Calculated properties

Crystal	Symmetry	Method	Result	experiment
CeSbS	P4/nmm, tetragonal	r2SCAN+rVV10	energy above hull 0.0 meV/atom; cohesive energy 5.14 eV/atom; states at Fermi level 0.14 per eV per atom; unenhanced Sommerfeld coefficient 0.96 mJ/(mol K²); density 6.39 g/cm³; formation energy with spin-orbit coupling -1.734 eV/atom	-
WSnSr2O6	R-3, rhombohedral	PET-MAD, harmonic, at constant volume, on a structure that the potential relaxed and DFT didn't	harmonic heat capacity at 298 K by a learned potential 200 J/(mol K)	-
Sn4NbTa3Zr2Hf2	C2, monoclinic	PBEsol+DMFT	electronic heat capacity coefficient γ 15.13 mJ/(mol K²)	-
TaNbAu	P4/nmm	PBEsol+DMFT	electronic heat capacity coefficient γ 5.328 mJ/(mol K²)	-
CsCl-type CoSi	Pm-3m	PBEsol+DMFT	electronic heat capacity coefficient γ 6.510 mJ/(mol K²)	CoSi (P213): Sommerfeld coefficient = 1.3 mJ/(mol K²)
YRu3AlSn	P63/mmc	PBEsol+DMFT	electronic heat capacity coefficient γ 23.136 mJ/(mol K²)	-
MnMgF6	R-3, rhombohedral	r2SCAN+U	isochoric heat capacity (50 K) 21.6 J/(mol K); isochoric heat capacity (100 K) 64.8 J/(mol K); isochoric heat capacity (200 K) 125.6 J/(mol K); isochoric heat capacity (298 K) 156.0 J/(mol K); isochoric heat capacity (600 K) 186.4 J/(mol K); isochoric heat capacity (1000 K) 194.4 J/(mol K)	-
ScVO3	R-3	r2SCAN+U	vibrational entropy (50 K) 2.0 J/(mol K); vibrational entropy (100 K) 13.0 J/(mol K); vibrational entropy (200 K) 48.0 J/(mol K); vibrational entropy (298 K) 82.0 J/(mol K); vibrational entropy (600 K) 157.0 J/(mol K); vibrational entropy (1000 K) 218.0 J/(mol K)	-
Zn3Ni12Mn	P4/mmm, tetragonal	r2SCAN	energy above hull 19 meV/atom; cohesive energy 4.09 eV/atom; states at Fermi level 0.68 per eV per atom; unenhanced Sommerfeld coefficient 25.6 mJ/(mol K²); density 8.98 g/cm³	-
FeCo3Ni3	R3m	PBEsol+DMFT	electronic heat capacity coefficient γ 105.42 mJ/(mol K²)	-
HfTiCrIr	I4/mmm	PBEsol+DMFT	electronic heat capacity coefficient γ 10.088 mJ/(mol K²)	-
Ni2TcMoTa2B4	Pmm2, orthorhombic	a learned potential, harmonic, on a structure that the potential relaxed and DFT didn't	ratio of the lowest phonon gap's upper edge to its lower (1 if there is no gap) by a learned potential 1.42; zero-point energy by a learned potential 64.1 meV per atom; vibrational entropy at 298 K by a learned potential 193 J/(mol K)	-
MnFe2	I4/mmm	r2SCAN	energy above hull 101 meV/atom; cohesive energy 4.09 eV/atom; states at Fermi level 0.58 per eV per atom; unenhanced Sommerfeld coefficient 4.08 mJ/(mol K²); density 7.53 g/cm³	-
AlPdO2	R-3m, rhombohedral	PBEsol+DMFT	electronic heat capacity coefficient γ 1.396 mJ/(mol K²)	-
Ru5La2Si4	Fmmm, orthorhombic	r2SCAN	energy above hull 36 meV/atom; cohesive energy 6.10 eV/atom; states at Fermi level 0.18 per eV per atom; unenhanced Sommerfeld coefficient 4.6 mJ/(mol K²); density 7.69 g/cm³	-
Ga3PdNi4La2	P-4m2, tetragonal	r2SCAN	energy above hull 69 meV/atom; cohesive energy 4.43 eV/atom; states at Fermi level 0.67 per eV per atom; unenhanced Sommerfeld coefficient 15.9 mJ/(mol K²); density 7.95 g/cm³	-